Computed values

PET-OMat-S (machine-learned potential) run on rhombohedral GaAlN2 (R3m) finished: volume of the conventional unit cell (hexagonal axes) = 134.3 Å³, number of formula units Z = 3
HSE06 run on tetragonal RbGaPo2 (I4/mcm) finished: conventional cell volume = 603.4 Å³, number of formula units Z = 4
PBEsol run on trigonal In2AlN2As (P3m1) finished: unit cell volume (6 atoms) = 102.2 Å³
r2SCAN run on orthorhombic LaTiAl2O6 (Imm2) finished: unit-cell volume (Z = 2) = 203.8 Å³
SevenNet-l3i5 (machine-learned potential) run on tetragonal WMoN (I-4m2) finished: unit cell volume (Z = 4) = 146.4 Å³
TM run on tetragonal Zr8In (I4/mmm) finished: unit cell volume = 407.2 Å³, number of formula units Z = 2
r2SCAN run on hexagonal Ba3SrSb2O9 (P63/m) finished: unit-cell volume = 493.5 Å³, number of atoms in the cell = 30
r²SCAN+D4 run on LuBiTe2S (R3m) finished: cell volume V (hexagonal axes, Z = 3) = 450.3 Å³, volume per atom = 30.02 Å³
vdW-DF2 run on tetragonal Cd2OS (I-42d) finished: cell volume V = 363.6 Å³, number of formula units Z = 4, volume per atom = 22.73 Å³
HSE06 run on Li2La3AlTa2O12 (I41/acd) finished: unit-cell volume = 2069 Å³, number of formula units Z = 8
HSEsol run on Rb8OsMo7Sb8O48 (Cm) finished: cell volume = 2136 Å³, number of atoms in the cell = 144
PBE run on trigonal HfV2Si3C6 (P31m) finished: conventional cell volume = 140.5 Å³, number of formula units Z = 1